{"compound": "cubic CoSi2(110) on top of orthorhombic Sr2Si(100)", "method": "r2SCAN+rVV10", "shortest distance across [Å]": 3.14, "interface dipole [eV]": 2.83}
{"compound": "cubic LaPd3(111) on top of layered LiNbO2(0001)", "method": "r2SCAN+rVV10", "shortest distance across [Å]": 2.45, "interface dipole [eV]": 2.04}
{"compound": "hexagonal Sm(0001) on top of trigonal TiS2(0001)", "method": "r2SCAN+rVV10", "shortest distance across [Å]": 2.66, "interface dipole [eV]": -2.49}
{"compound": "cubic SiC2N4(110) on top of cubic KTaO3(110)", "method": "r2SCAN+rVV10", "shortest distance across [Å]": 1.61}